{"compound": "Na2Tl2CoF6", "space_group": "C2/m, no. 12", "method": "r2SCAN+U shifted to the HSE06 gap", "refractive index n for 589 nm light polarised normal to (001)": 1.73, "index of refraction along b at a wavelength of 589 nm": 1.80, "a-axis refractive index at 589 nm": 1.89}